DFT results

Ba2Pd2LiAgZn2 in #6 by PET-OMat-S (machine-learned potential) → unit cell volume (Z = 1) 203.3 Å³, volume per atom 25.41 Å³
Ni2W2Si3Ge in #99 by DFT-r2SCAN → unit cell volume (8 atoms) 103.7 Å³
Ni4B in #166 by DFT-r2SCAN → unit cell volume (hexagonal axes) 301.2 Å³, number of formula units Z 6
rutile TiO2 by DFT-HSE06 → unit cell volume (Z = 2) 61.80 Å³